{"formula": "Sr2RhPtIn4", "sg": "Amm2", "xc": "r2SCAN", "distance to the convex hull [meV/atom]": 0.0, "cohesive energy (E_coh) [eV atom⁻¹]": 3.74, "DOS at the Fermi level [per eV per atom]": 0.42, "γ_band [mJ/(mol K²)]": 8.00, "ρ_calc [g cm⁻³]": 7.94, "DFT+SOC formation energy [eV atom⁻¹]": -0.696}
{"formula": "Sc2ZrCu3", "sg": "No. 123", "xc": "r2SCAN", "distance to the convex hull [meV/atom]": 23, "cohesive energy (E_coh) [eV atom⁻¹]": 4.45, "DOS at the Fermi level [per eV per atom]": 0.65, "γ_band [mJ/(mol K²)]": 9.18, "ρ_calc [g cm⁻³]": 6.03}